Computed values

crystal	symmetry	method	rms displacement along one axis at 298 K (Sc) [Å]	rms displacement along one axis at 298 K (Ga) [Å]	rms displacement along one axis at 298 K (O) [Å]
ScGaO3	R-3	r2SCAN meta-GGA	0.064	0.062	0.070